* Si (001) with an Er5Si3 overlayer, with interfacial Ba: r2SCAN energy per unit interface area 0.46 J m⁻²
* Ge (001) with a ScSi overlayer: r2SCAN energy per unit interface area 0.437 J m⁻²
* TaNi3 on BP(110): r2SCAN energy per unit interface area 1.90 J m⁻²
* Er on Si(001): r2SCAN energy per unit interface area -1.82 J m⁻²